{"formula": "amorphous Ge20Se80", "xc": "r2SCAN", "remark": "a learned potential made the glass", "εs": 7.441}
{"formula": "amorphous Si60Mg40 oxynitride with 51% N", "xc": "r2SCAN", "remark": "a learned potential made the glass", "εs": 9.085}
{"formula": "glassy In25.8Ga5.9W5.2O63.1", "xc": "r2SCAN", "remark": "a learned potential made the glass", "εs": 15.1}
{"formula": "amorphous Si64Ca26B10 oxynitride with 39% N", "xc": "r2SCAN", "remark": "a learned potential made the glass", "εs": 8.286}
{"formula": "glassy Hf23.4Al8La1.7Si1.7O65", "xc": "r2SCAN", "remark": "a learned potential made the glass", "εs": 15.065}
{"formula": "glassy Hf19.7Ti13.7O66.7", "xc": "r2SCAN", "remark": "a learned potential made the glass", "εs": 21.477}
{"formula": "glassy Hf18.8Al9.4Si6.6O65.1", "xc": "r2SCAN", "remark": "a learned potential made the glass", "εs": 11.980}
{"formula": "glassy Zn22.2Al15.1Ga7.1O55.6", "xc": "r2SCAN", "remark": "a learned potential made the glass", "εs": 10.461}
{"formula": "glassy Hf21.4Sr8.7Si3.6Zr2.5O63.8", "xc": "r2SCAN", "remark": "a learned potential made the glass", "εs": 15.018}
{"formula": "glassy PSe (atomic ratio P:Se = 5:95)", "xc": "r2SCAN", "remark": "a learned potential made the glass", "εs": 8.536}
{"formula": "glassy Al18.2Lu9.3Hf6.6Sc4.6O61.3", "xc": "r2SCAN", "remark": "a learned potential made the glass", "εs": 14.400}
{"formula": "glassy Ta23.8Hf3.8Ge1.8O70.6", "xc": "r2SCAN", "remark": "a learned potential made the glass", "εs": 16.994}
{"formula": "glassy Hf23.6Sc11.6O64.7", "xc": "r2SCAN", "remark": "a learned potential made the glass", "εs": 19.887}
{"formula": "amorphous Si60Al29Zr11 oxide", "xc": "r2SCAN", "remark": "a learned potential made the glass", "εs": 6.404}
{"formula": "glassy GeSbS (atomic ratio Ge:Sb:S = 14:20:66)", "xc": "r2SCAN", "remark": "a learned potential made the glass", "εs": 11.1}
{"formula": "glassy La20.1Ta13Ba2.1O64.8", "xc": "r2SCAN", "remark": "a learned potential made the glass", "εs": 23.415}